DFT results

formula; symmetry; method; result
CuRh2Mg3YGd2; Amm2; r2SCAN; "V_zz at the Gd nucleus 6.17 ×10²¹ V/m²; EFG asymmetry parameter η at the Gd site 0.71; magnitude of the Gd quadrupole coupling constant 190 MHz; highest zero-field quadrupole resonance frequency of the Gd nuclei 102 MHz; V_zz at the Y nucleus 3.92 ×10²¹ V/m²; EFG asymmetry parameter η at the Y site 0.71"
AgCu8Sc3; P3m1; r2SCAN; "V_zz at the Ag nucleus 1.51 ×10²¹ V/m²; EFG asymmetry parameter η at the Ag site 0.00"
InIr5Ta4; Pmmm; r2SCAN; "V_zz at the In nucleus 6.02 ×10²¹ V/m²; EFG asymmetry parameter η at the In site 0.70; magnitude of the In quadrupole coupling constant 112 MHz; highest zero-field quadrupole resonance frequency of the In nuclei 18.0 MHz"
CuAsSe2; Pna21; r2SCAN; "V_zz at the Cu nucleus -0.82 ×10²¹ V/m²; EFG asymmetry parameter η at the Cu site 0.41; magnitude of the Cu quadrupole coupling constant 4.38 MHz; highest zero-field quadrupole resonance frequency of the Cu nuclei 2.25 MHz; V_zz at the As nucleus -13.4 ×10²¹ V/m²; EFG asymmetry parameter η at the As site 0.55"
CaBi; P4/mmm; r2SCAN+rVV10; "V_zz at the Ca nucleus -0.77 ×10²¹ V/m²; EFG asymmetry parameter η at the Ca site 0.03; magnitude of the Ca quadrupole coupling constant 0.759 MHz; highest zero-field quadrupole resonance frequency of the Ca nuclei 0.163 MHz; V_zz at the Bi nucleus -54.3 ×10²¹ V/m²; EFG asymmetry parameter η at the Bi site 0.04"
Zr3PdAl3Si2; P-62m; r2SCAN; "V_zz at the Zr nucleus -2.18 ×10²¹ V/m²; EFG asymmetry parameter η at the Zr site 0.73; magnitude of the Zr quadrupole coupling constant 9.30 MHz; highest zero-field quadrupole resonance frequency of the Zr nuclei 2.57 MHz; V_zz at the Pd nucleus -1.78 ×10²¹ V/m²; EFG asymmetry parameter η at the Pd site 0.00"
AuRuY2C; P4/mmm; r2SCAN; "V_zz at the C nucleus -3.67 ×10²¹ V/m²; EFG asymmetry parameter η at the C site 0.00"
Ho2CuB8O16; Pbam; r2SCAN+U; "V_zz at the Cu nucleus -18.4 ×10²¹ V/m²; EFG asymmetry parameter η at the Cu site 0.09; magnitude of the Cu quadrupole coupling constant 98.0 MHz; highest zero-field quadrupole resonance frequency of the Cu nuclei 49.0 MHz"
SrTlLiCl4; P21/m; r2SCAN+rVV10; "V_zz at the Sr nucleus 4.45 ×10²¹ V/m²; EFG asymmetry parameter η at the Sr site 0.60; magnitude of the Sr quadrupole coupling constant 32.8 MHz; highest zero-field quadrupole resonance frequency of the Sr nuclei 5.31 MHz"
GaZnPt2La; I-4m2; r2SCAN; "V_zz at the La nucleus 11.0 ×10²¹ V/m²; EFG asymmetry parameter η at the La site 0.00; magnitude of the La quadrupole coupling constant 54.6 MHz; highest zero-field quadrupole resonance frequency of the La nuclei 11.7 MHz; V_zz at the Zn nucleus -0.08 ×10²¹ V/m²; EFG asymmetry parameter η at the Zn site 0.00"
Ca3K2Si3O10; C2/c; r2SCAN; "V_zz at the K nucleus -1.31 ×10²¹ V/m²; EFG asymmetry parameter η at the K site 0.50; magnitude of the K quadrupole coupling constant 1.91 MHz; highest zero-field quadrupole resonance frequency of the K nuclei 0.995 MHz"
SnLaBr5; P21/m; r2SCAN+rVV10; "V_zz at the La nucleus -6.08 ×10²¹ V/m²; EFG asymmetry parameter η at the La site 0.19; magnitude of the La quadrupole coupling constant 30.3 MHz; highest zero-field quadrupole resonance frequency of the La nuclei 6.46 MHz; V_zz at the Sn nucleus -5.43 ×10²¹ V/m²; EFG asymmetry parameter η at the Sn site 0.55"